ZnGa2SnO6 (space group P-3m1) was studied in rVV10, where its volume of the unit cell equals 122.1 Å³ and its number of formula units Z equals 1.
Within DFT (r2SCAN), cubic Na3As (space group Fm-3m, No. 225) is found to have a volume of the conventional unit cell of 355.5 Å³ and a number of formula units Z of 4.
orthorhombic Ni3Pt3Fe2 (space group Cmmm, No. 65) was studied in MACE-MPA-0 (machine-learned potential), where its unit cell volume (Z = 2) equals 211.2 Å³.
trigonal ZrLuSbO6 (space group P312, No. 149) was studied in DFT (r2SCAN), where its unit cell volume (9 atoms) equals 116.5 Å³.
hexagonal Fe3HoGe2 (space group P6_3/mmc, No. 194) was studied in DFT (r2SCAN), where its volume of the conventional unit cell equals 188.6 Å³ and its number of formula units Z equals 2.
Within DFT (r2SCAN), orthorhombic Al5Ag4La2 (space group Immm, No. 71) is found to have a cell volume of 466.6 Å³ and a number of formula units Z of 2.
Within DFT (PBEsol), A15 V3Sb is found to have a unit cell volume of 116.1 Å³ and a number of atoms in the cell of 8.
hexagonal GaTc3Sc2 (space group P6_3/mmc, No. 194) was studied in DFT (PBEsol), where its unit cell volume equals 196.3 Å³, its number of formula units Z equals 2 and its volume per atom equals 16.36 Å³.
Within PBE+D3, monoclinic Zn4SSe3 (space group Pm, No. 6) is found to have a unit cell volume (8 atoms) of 176.2 Å³ and a volume per atom of 22.03 Å³.
cubic pyrochlore Ta2Ca2O7 was studied in DFT (r2SCAN), where its volume of the unit cell (Z = 8) equals 1135 Å³.
Within DFT (r2SCAN), orthorhombic BiAg3Se4 (space group Amm2, No. 38) is found to have a unit cell volume of 418.4 Å³, a number of atoms in the cell of 16 and a volume per atom of 26.15 Å³.
Within DFT (r2SCAN), monoclinic AuPt3Hf4 (space group Pm, No. 6) is found to have a unit-cell volume (8 atoms) of 151.7 Å³.
orthorhombic MnBiSe2Br (space group Pnma, No. 62) was studied in r2SCAN+rVV10, where its volume of the conventional unit cell (Z = 4) equals 510.2 Å³.
orthorhombic LuFeO3 (space group Pnma) was studied in revPBE, where its unit-cell volume equals 228.0 Å³ and its number of atoms in the cell equals 20.
monoclinic GeW2O6 (space group C2/c, No. 15) was studied in r2SCAN+U, where its unit-cell volume (36 atoms) equals 444.2 Å³.
Pt2SSe3 (space group P3m1) was studied in PBE+D3(BJ), where its unit-cell volume equals 114.4 Å³ and its number of formula units Z equals 1.